Crystal & Symmetry & System & Functional & Remark & Result \\
\hline
RbHg2O2 & P-1 & - & DFT (r2SCAN) & - & energy above hull 43 meV/atom; cohesive energy 2.17 eV/atom; density 7.58 g/cm³; formation energy with spin-orbit coupling -0.708 eV/atom \\
Ca5MgAg4 & P4/mmm & - & DFT (r2SCAN) & - & interband ε2 (0.5 eV) 30; interband ε2 (0.75 eV) 8.2; interband ε2 (1 eV) 4.6; interband ε2 (1.25 eV) 4.4; interband ε2 (1.5 eV) 5.7; interband ε2 (2 eV) 6.4 \\
RuOCl2 & Immm & - & hybrid DFT (HSE06) & - & electronic permittivity 12.7; refractive index 3.56; birefringence 3.278; reflectance below the gap 0.315; electronic polarisability 13.8 Å³ per formula unit \\
I4/mmm La2BiO2(101) on P63/mmc BaAgSb(10-12) & - & - & r2SCAN+rVV10 with HSE06 band edges & this method failed a lab check: a barrier's change between two metals on one substrate & electron barrier 0.62 eV; hole barrier -0.26 eV \\
HfRuRhGa & F-43m & +4.5% biaxial strain in the (001) plane & LDA (VWN) & - & density of states within about 0.2 eV of the Fermi level 0.205 states/eV per atom; mean Fermi velocity 3.723 10⁵ m/s \\
Zn6VO4(PO4)3 & P1 & - & DFT (r2SCAN) & - & elastic constant (C24) 9.8 GPa; elastic constant (C25) -2.2 GPa; elastic constant (C26) 1.0 GPa; elastic constant (C34) -1.0 GPa; elastic constant (C35) -1.1 GPa; elastic constant (C36) -0.4 GPa \\
BaSr2Y6O12 & P-6 & - & DFT (r2SCAN) & - & mean Bader basin volume (Ba) 23.8 Å³; mean Bader basin volume (Sr) 16.3 Å³; mean Bader basin volume (Y) 12.5 Å³; mean Bader basin volume (O) 15.3 Å³ \\
Mg8Ir2Au & C2/m & 193Ir Mössbauer spectrum & DFT (r2SCAN) & - & isomer shift against Ir metal (Ir) 0.73 mm/s \\
defect chalcopyrite HgGa2Se4 & I-4 & - & r2SCAN+rVV10 & - & distance to the next valence band 0.00 eV \\
amorphous In67Zn33 oxide & - & - & r2SCAN+rVV10 & a learned potential made the glass; this method failed its lab check; its conductivities tend to be low & Allen-Feldman thermal conductivity (100 K) 0.449 W/(m K); Allen-Feldman thermal conductivity (150 K) 0.580 W/(m K); Allen-Feldman thermal conductivity (200 K) 0.670 W/(m K); Allen-Feldman thermal conductivity (250 K) 0.730 W/(m K); Allen-Feldman thermal conductivity (400 K) 0.820 W/(m K); Allen-Feldman thermal conductivity (500 K) 0.846 W/(m K) \\
SrCeAgSe2S & Cmcm & - & r2SCAN+rVV10 & - & energy above hull 13 meV/atom; cohesive energy 4.79 eV/atom; density 5.68 g/cm³ \\
TaGeTe4 & Cmc21 & sheet, 2-layer-thick film & rVV10 & - & cleavage energy 0.45 J/m2 \\
AuBe5-type ZrNi5 & - & - & DFT (r2SCAN) & - & interband ε2 (0.5 eV) 89; interband ε2 (0.75 eV) 82; interband ε2 (1 eV) 61; interband ε2 (1.25 eV) 48; interband ε2 (1.5 eV) 39; interband ε2 (2 eV) 23 \\
ZnIn2SnP4 & I-42m & Mg on In's site & r2SCAN with HSE06 band edges & - & transition level above valence band (0/-1) 0.03 eV; transition level below conduction band (0/-1) 1.42 eV \\
C3H5N9 & P-1 & biaxially strained by -3% in the (001) plane & HSE06+D3 & - & longest distance from N to its first shell of neighbours 1.439 Å; strain normal to the (001) plane 2.776 % \\
Mn2NbGe & Ama2 & - & DFT (r2SCAN) & doubtful: a missing or small moment may come from starting with too little spin, or none & energy of formation 0.09 eV/atom \\
C4H5AgN4S2 & P-1 & - & r2SCAN+rVV10 & - & electrons per atom (filled shells, H 1s) 0.6; band centre from the valence band top (filled shells, H 1s) -6.83 eV; electrons per atom (filled shells, S 3p) 4.4; band centre from the valence band top (filled shells, S 3p) -2.67 eV \\
Sr4LaAg5 & P4/mmm & - & DFT (r2SCAN) & - & permittivity at 633 nm (ε1) -1.3; permittivity at 633 nm (ε2) 7.1 \\
SrCaLa2Rh & P4/mmm & - & DFT (r2SCAN) & - & field gradient Vzz (Sr) -0.90 ×10²¹ V/m²; field gradient's asymmetry (Sr) 0.00; quadrupole coupling size (Sr) 6.62 MHz; highest NQR line (Sr) 1.10 MHz; field gradient Vzz (Ca) -5.89 ×10²¹ V/m²; field gradient's asymmetry (Ca) 0.00 \\
Cu2FeSnSe4 (CFTSe) & I-42m & - & DFT (r2SCAN) & - & hole mass (in the ab plane) 0.70 m_e; hole mass (along c) 1.7 m_e \\
BaGe2O2N2 & Pbcn & - & hybrid DFT (HSE06) & - & theoretical band gap 4.82 eV \\
Ba2Ir3ZnSn4 & P-4m2 & - & DFT (r2SCAN) & - & electrons per atom (filled shells, Sn 5s) 1.5; band centre from the Fermi level (filled shells, Sn 5s) -7.65 eV; electrons per atom (filled shells, Sn 5p) 3.0; band centre from the Fermi level (filled shells, Sn 5p) -3.03 eV \\
CuMg5Ni2O8 & P4/mmm & - & r2SCAN+U & - & nearest neighbours (Ni–O) 2.07 Å; nearest neighbours (Mg–O) 2.09 Å; nearest neighbours (Cu–O) 2.10 Å \\
CdSnGeAsP & P1 & - & DFT (r2SCAN) & - & bulk modulus 58 GPa \\